First-principles data

## CrB-type CaSi [Cmcm]
PBEsol results
volume of the unit cell (8 atoms): 184.1 Å³
volume per atom: 23.02 Å³

## Sc3P2 [Pnma]
r2SCAN results
unit cell volume: 378.0 Å³
number of formula units Z: 4